First-principles data

When A-site-ordered perovskite BiCu3Mn4O12 is calculated with HSE, the computed E_g (one spin channel) is 3.32 eV. We ran HSE on Cm2SiAt2 (space group P-3m1) and found that its computed E_g (one spin channel) is 1.10 eV. We ran HSE on BaFe8O24Sr7 (space group Pm-3m, cubic) and found that its computed E_g (one spin channel) is 1.86 eV. We ran HSE on CoFeMn2N4 (space group I-4, tetragonal) and found that its computed E_g (one spin channel) is 2.08 eV. We ran HSE on AgMn4O8 (space group C2/m) and found that its computed E_g (one spin channel) is 3.41 eV. When B2BaLaO6 (space group C2/c, monoclinic) is calculated with HSE, the computed E_g (one spin channel) is 7.01 eV. We ran HSE on Ag3Mn3S8Ti (space group R-3m, rhombohedral) and found that its computed E_g (one spin channel) is 1.87 eV. When Ba3AlSn2O9 (space group P-3m1) is calculated with HSE, the computed E_g (one spin channel) is 3.77 eV. We ran HSE on Y5Ge2O12 (space group C2/m) and found that its computed E_g (one spin channel) is 5.86 eV. We ran HSE on Ag5CuBr8 (space group I-4) and found that its computed E_g (one spin channel) is 2.86 eV. When Ag2CuF8Y (space group P-1, triclinic) is calculated with HSE, the computed E_g (one spin channel) is 4.42 eV. We ran HSE on perovskite O3PbRu (space group Pnma, orthorhombic) and found that its computed E_g (one spin channel) is 1.30 eV. We ran HSE on GaNi2O4 (space group Fd-3m, cubic) and found that its computed E_g (one spin channel) is 4.96 eV. When Ag3PdF8 (space group C222) is calculated with HSE, the computed E_g (one spin channel) is 1.43 eV. When Cu4MnCl6F (space group F-43m) is calculated with HSE, the computed E_g (one spin channel) is 3.69 eV. We ran HSE on Cs3RbCa2F9 (space group P-3m1) and found that its computed E_g (one spin channel) is 8.83 eV.